Crystal, Space group, Case, experimental value, Theory, Remark, Result
PdGeAs2, Pmc21, -, -, r2SCAN+rVV10, -, density 7.02 g/cm³; energy above competing phases 24 meV/atom; cohesive energy 3.90 eV/atom; states at Fermi level 0.20 per eV per atom
NbNi6Ga, No. 187, -, -, r²SCAN, -, nearest neighbours (Ni–Ni) 2.45 Å; nearest neighbours (Nb–Ni) 2.54 Å; nearest neighbours (Ni–Ga) 2.54 Å
1T-ZrSe2, P-3m1, -, "density 5.48 g/cm³ (hexagonal), cohesive energy 5.09 eV per atom (heats of formation)", r2SCAN+rVV10, -, density 5.38 g/cm³; energy above competing phases -127 meV/atom; cohesive energy 5.36 eV/atom
RbTl2F3, No. 26, -, -, r2SCAN+rVV10, -, hole density of states mass 3.2 m_e; effective density of valence states at 300 K 1.4e+20 per cm³; distance to the next valence band 0.28 eV
Mg3Ag4Ga4, No. 12, -, -, r²SCAN, -, bulk modulus 75 GPa
Heusler Ni2TiGa, -, -, -, BLYP, -, net moment 0.00 μB per atom
NiIr4Ga3, No. 139, -, -, r²SCAN, -, energy of formation -0.34 eV per atom
HfPd6Al5, No. 71, -, -, r²SCAN, -, states at the Fermi level per eV per atom of its element (Hf 5d) 0.82; states at the Fermi level per eV per atom of its element (Pd 4d) 0.20; states at the Fermi level per eV per atom of its element (Al 3p) 0.30
Y4Zn3Ga, R-3m, +1.2% uniaxial strain along [1-100], -, GGA-PBEsol, -, "density of states within about 0.2 eV of the Fermi level 0.947 states/eV per atom; energy relative to the unstrained cell 0.933 meV/atom; uniaxial stress, positive in tension 1.196 GPa"
YPd2Ga, No. 62, "(100) surface plane, 10.9 Å film", -, optPBE-vdW, doubtful: it includes the strain energy of another functional's geometry, surface energy 1.50 J/m²
Zn2Sn2Sb3As, No. 5, "gap: HSE06, wavelength: 365, period: 100, width: 30, height: 220", -, "r2SCAN with the gap of HSE06, with independent particles", -, film's refractive index n at 365 nm 3.78; film's extinction coefficient k at 365 nm 2.07
GeS(100)/PbS(111), -, -, -, r2SCAN+rVV10, -, work of separation 0.321 J/m²; shortest distance across 3.38 Å; interface dipole -0.0226 eV
VS3, No. 11, -, -, r2SCAN+rVV10, -, computed layer band gap 0.59 eV; computed layer least direct gap 0.88 eV
Ag5Nb8O24, No. 16, -, -, r²SCAN, -, energy above competing phases 31 meV/atom; states at Fermi level 0.23 per eV per atom
CsAg2(SeO3)2, No. 2, -, -, r²SCAN, -, distance to the next valence band of its spin 0.21 eV
HfTi2Ni4Sb4, I-42m, "(110) surface, ending in HfNi2Sb2 over Ni, from the bulk band edges", -, HSE, -, surface electron affinity 3.93 eV
La8Ge3SbTe4, No. 166, -, -, r2SCAN+rVV10, -, states at the Fermi level 0.20 per eV per atom
LiMgScF6, No. 102, -, -, r²SCAN, -, electron mass (in the ab plane) 15 m_e; electron mass (along c) 15 m_e
Sc6SiTe3S2, No. 12, -, -, r²SCAN, -, mean interband ε2 from 800 to 2500 nm 9.5
BaSr3Sb2O, No. 107, -, -, r2SCAN + spin-orbit coupling, "The undoped crystal's own electrons and holes change the coefficient by 10 μV/K or more up to 10¹⁸ per cm³ at 900 K, and the second set's often at heavier doping and lower temperature too. Those values hang on the gap, and on giving electrons and holes the same relaxation time. r2SCAN usually makes a gap too narrow. HSE06 gives these bands a gap of 1.13 eV", undoped carriers of each sign (600 K) 2.7e+15 per cm³; undoped carriers of each sign (900 K) 1.1e+17 per cm³
K6Hg3O, C2/m, at 3 GPa, -, LDA (VWN), -, density of states within about 0.2 eV of the Fermi level 0.501 states/eV per atom
HfCoPdZn, No. 216, -, -, r²SCAN, -, "sizes of spin moments (with spin-orbit coupling, Co) 1.51 μB"
InGaO3(0001)/Si(111), -, -, -, r2SCAN+rVV10, -, shortest distance across 1.70 Å
PtPd3In4, R-3m, "neutral Pt vacancy, 32-atom cell, from the pure elements", -, r2SCAN-L, doubtful: it includes the strain energy of another functional's geometry, defect formation energy 0.87 eV